r2SCAN predicts that cubic intermetallic TiMnCoSn in F-43m (at 300 K) has a lattice thermal conductivity of 3.3 W/(m K), an isotopically pure lattice thermal conductivity of 3.3 W/(m K), a lattice thermal conductivity in 100 nm grains of 2.5 W/(m K), a lattice thermal diffusivity of 1.3 mm²/s, an isochoric heat capacity of 2.59 MJ/(m³ K) and a heat capacity weighted anharmonic linewidth percent of frequency of 2.8.

r²SCAN+rVV10 predicts that an orthorhombic Hf3AlN(001)/hexagonal GaN(0001)A stack, coincidence cell 3 (remark: this method failed a lab check: work of separation) has a work of separation of 3.89 J/m².

PBEsol predicts that monoclinic ordered Ba0.5Ca0.5Mn4As2 in P2/m (remark: doubtful) has a formation energy of -0.38 eV per atom.

r²SCAN+rVV10 predicts that triclinic C16H12BrNO2 in P-1 has a mean Bader basin volume (C) of 10.1 Å³, a mean Bader basin volume (H) of 6.4 Å³, a mean Bader basin volume (O) of 16.3 Å³, a mean Bader basin volume (N) of 11.6 Å³ and a mean Bader basin volume (Br) of 31.7 Å³.

r²SCAN+rVV10 gives monoclinic ordered AgIn0.5Ga0.5TeSe in C2 a bulk over shear modulus of 3.52, a longitudinal sound speed of 3.43 km/s, a transverse sound speed of 1.56 km/s, a mean sound speed of 1.76 km/s, a Debye temperature of 171 K and a minimum lattice thermal conductivity of 0.39 W/(m K).

r2SCAN gives trigonal KRhIO6 in P312 a magnetisation of 0.084 T.

r²SCAN+rVV10 predicts that monoclinic C14H14MnN10 in P2_1/c has a calculated least direct gap slope with log volume of 1.72 eV, a log moment slope with log volume of -0.04 and a hydrostatic bulk modulus of 14.8 GPa.

B3LYP gives tetragonal zinc hafnium oxide (Zn2HfO4) in P4_122 a calculated band gap of 4.78 eV.